Formula & Space group & Theory & Near-Fermi-level density of states (DOS, window half-width ≈ 0.4 eV) [states/eV per atom] \\
\hline
Th$_2$SiGeSe$_2$ & Immm, no. 71 & optB86b-vdW & 0.229 \\